{"formula": "Ba₂SrSbO₆", "sg": "Fm3̄m", "xc": "r²SCAN", "modulus of the O atomic spin moment with SO coupling [μB]": 0.16, "net spin moment with SOC [μB per formula unit]": 1.00}
{"formula": "YWC₂(103)", "sg": "Pnma", "xc": "r²SCAN", "surface energy per unit area [J m⁻²]": 1.98}
{"formula": "ScAm2TaO6", "sg": "P21/c", "xc": "r²SCAN", "ΔE to next VB (same spin) [eV]": 0.00}
{"formula": "Cd2OS", "sg": "Cm", "case": "electrons", "xc": "HSE06 with spin–orbit coupling", "thermoelectric power (TEP) at 600 K with doping of 1e+18 per cubic centimetre [μV K⁻¹]": -348, "thermoelectric power (TEP) at 600 K with doping of 1e+19 per cubic centimetre [μV K⁻¹]": -166, "thermoelectric power (TEP) at 600 K with doping of 1e+20 per cubic centimetre [μV K⁻¹]": -52}
{"formula": "K₂CaSnBr₆", "sg": "R3", "xc": "r2SCAN+rVV10", "energy above hull (E_hull) [meV per atom]": 45, "cohesive energy E_c [eV per atom]": 3.35, "ρ [g/cm³]": 3.39, "formation energy E_f calculated with spin–orbit coupling (SOC) [eV per atom]": -1.707}
{"formula": "SrCa₂Cu₂", "sg": "P4/mbm", "xc": "r²SCAN", "absolute value of the nuclear quadrupole coupling constant of calcium [MHz]": 1.94, "highest Ca NQR frequency [MHz]": 0.412, "main component V_zz of the EFG tensor at Cu [×10²¹ V/m²]": -2.50, "η_Q(Cu)": 0.58, "absolute value of the nuclear quadrupole coupling constant of copper [MHz]": 13.3, "highest Cu NQR frequency [MHz]": 6.99}
{"formula": "ZrRuI₆", "sg": "P31m", "case": "600 K", "xc": "r2SCAN+rVV10", "a-axis κ_ph within one 100 nm crystallite [W/mK]": 0.22, "single-grain lattice thermal conductivity κ_l (b axis, 100 nm grain) [W/mK]": 0.22, "phonon thermal conductivity in the c direction inside one 100 nm grain [W/mK]": 1.2}
{"formula": "amorphous 84HfO₂·16MgO", "xc": "r2SCAN+rVV10", "remark": "a learned potential made the glass", "Cahill-Pohl lower limit to the thermal conductivity at 300 K [W/mK]": 0.93, "Cahill-Pohl minimum thermal conductivity at high temperature [W/mK]": 1.0, "longitudinal sound speed c_L [km s⁻¹]": 4.81, "transverse sound speed c_T [km s⁻¹]": 2.52}
{"formula": "MnP₄O₁₁", "sg": "P2₁/c", "xc": "r2SCAN+U", "constant-volume specific heat capacity at 298 K [J g⁻¹ K⁻¹]": 0.701}
{"formula": "CaLaAgTe3", "sg": "P21/m", "case": "(010) surface, 8.7 Å film", "xc": "HISS+SOC", "surface electron affinity [eV]": 3.50}
{"formula": "ZrSe₂", "sg": "P6₃mc", "xc": "r2SCAN+rVV10", "layer thickness between outermost atomic planes [Å]": 3.13, "single-layer strain on separation from the parent crystal [%]": 0.0, "layer-to-layer distance in the crystal [Å]": 6.27, "min. interlayer contact length [Å]": 3.82}
{"formula": "VRh₄Pt₂", "sg": "C2/m", "xc": "r²SCAN", "remark": "metallic, and in good metals electrons carry most of the heat", "K/μ": 1.97, "longitudinal wave velocity [km s⁻¹]": 5.65, "v_t [km s⁻¹]": 3.11, "average sound velocity [km s⁻¹]": 3.47, "Θ_D [K]": 428, "minimum lattice contribution to the thermal conductivity [W/mK]": 1.1}
{"formula": "ZnNpF₆", "sg": "Fm3̄m", "xc": "r²SCAN", "energy above hull (E_hull) [meV per atom]": 45, "cohesive energy E_c [eV per atom]": 4.81, "ρ [g/cm³]": 4.72, "formation energy E_f calculated with spin–orbit coupling (SOC) [eV per atom]": -3.426}
{"formula": "Sc4Se3Te3", "sg": "R-3m", "case": "+1.5% biaxial strain in the (0001) plane", "xc": "HSE06+D3", "unit-cell edge length a [Å]": 4.044, "cell length c [Å]": 59.04, "ρ [g/cm³]": 4.764, "average nearest-neighbor distance [Å]": 2.771, "minimum distance from Sc to its nearest neighbors [Å]": 2.627, "distance from scandium to the furthest atom in its first coordination sphere [Å]": 2.888}
{"formula": "ordered In₀.₂₅Al₀.₇₅P₀.₂₅Sb₀.₇₅", "sg": "R3m", "case": "-1% uniaxial deformation along [112̄0]", "xc": "PBEsol", "remark": "without LO-TO splitting", "highest phonon wavenumber at q = 0 (without LO–TO splitting) [cm-1]": 417}
{"formula": "Rb2Ba3Cu2Sb2S10", "sg": "C2/m", "xc": "r2SCAN with spin–orbit coupling", "remark": "The undoped crystal's own electrons and holes change the coefficient by 10 μV/K or more up to 10¹⁸ per cm³ at 900 K, and the second set's often at heavier doping and lower temperature too. Those values hang on the gap, and on giving electrons and holes the same relaxation time. r2SCAN usually makes a gap too narrow", "900 K conductivity-to-relaxation-time ratio (undoped) [×10¹⁸ per Ω m s]": 0.00094}